Computed values

Formula  Symmetry  System  Functional  Remark  Result
TiW6Ga  Amm2  -  DFT (r2SCAN)  -  E_form 0.0 eV per atom
BaRhRuO6  P312  -  DFT (r2SCAN)  -  1D u_rms(Ba) at 298 K 0.101 Å; 1D u_rms(Rh) at 298 K 0.077 Å; 1D u_rms(Ru) at 298 K 0.077 Å; 1D u_rms(O) at 298 K 0.103 Å
Sc2ZrNbN4  P2/m  -  DFT (r2SCAN)  -  modulus of rigidity (G) 170 GPa; Young's modulus (Y) 416 GPa; Poisson ratio 0.23; ρ_calc 6.07 g/cc; K 252 GPa; AU 0.12
Fe3(PO4)2·4H2O  P2_1/c  -  r²SCAN+U  -  K0 72 GPa
Sr2LaIr9  R-3m  -  DFT (r2SCAN)  -  Fermi-level DOS including spin-orbit effects 0.97 per eV per atom
YScCuIn  F-43m  -  DFT (r2SCAN)  -  interband contribution to ε2 at 3 eV 13; interband contribution to ε2 at 5 eV 8.7
Cr4AuGeC2  P-6m2  -  HISS  -  cell volume per atom 11 Å³/atom
SrHg  Pm-3m  -  DFT (r2SCAN)  -  interband contribution to ε2 at 3 eV 3.4; interband contribution to ε2 at 5 eV 5.9
La2MgNi2Al3  Cm  -  DFT (r2SCAN)  -  L* value 80; a* coordinate in CIELAB color space -1; b* 2; chroma (C*ab) 3
Zr6PtSn2  P-62m  -  DFT (r2SCAN)  -  Zr–Pt nearest-neighbor distance 2.71 Å; Zr–Sn nearest-neighbor distance 3.03 Å
amorphous SiAlON (20.8 at.% Si, 18.4 at.% Al, 43.7 at.% O and 17 at.% N)  -  -  r²SCAN with HSE06's shift  a learned potential made the glass  calculated Tauc optical gap 5.476 eV; refractive index n at λ = 633 nm 1.718
HfNiP  P6_3/mmc  (11-20) face, 5.5-Å-thick slab  DFT (r2SCAN)  -  ⟨dNN⟩ 2.344 Å; slab thickness between the outermost nuclei 4.074 Å; shortest interatomic distance 2.145 Å